- In2Sn3Bi2 (space group Pnnm): r²SCAN+rVV10 E$_{hull}$ 138 meV/atom, crystal binding energy relative to isolated atoms 2.85 eV/atom, DOS at E$_{F}$ 0.44 per eV per atom, bare Sommerfeld coefficient 7.28 mJ/(mol K²), crystal density 8.33 g/cc, formation energy with SOC 0.099 eV/atom
- TaMoCo$_{5}$Pt (space group P4/mmm): PBEsol+DMFT electronic specific-heat coefficient γ 34.912 mJ/(mol K²)
- Sr$_{3}$Rh$_{7}$Cu$_{2}$ (space group R$\bar{3}$m): r2SCAN meta-GGA E$_{hull}$ 9 meV/atom, crystal binding energy relative to isolated atoms 4.47 eV/atom, DOS at E$_{F}$ 0.75 per eV per atom, bare Sommerfeld coefficient 21.1 mJ/(mol K²), crystal density 8.63 g/cc
- HfMoAs (space group P$\bar{6}$2m): r2SCAN meta-GGA E$_{hull}$ 27 meV/atom, crystal binding energy relative to isolated atoms 5.69 eV/atom, DOS at E$_{F}$ 0.34 per eV per atom, bare Sommerfeld coefficient 2.40 mJ/(mol K²), crystal density 11.51 g/cc, formation energy with SOC -0.741 eV/atom